Q: What does r2SCAN-L give for VSe5 (Cmcm) (spins ferromagnetic)?
A: The spin polarization near EF is 36.18 % and the largest local magnetic moment (spin contribution) is 1.166 Bohr magnetons.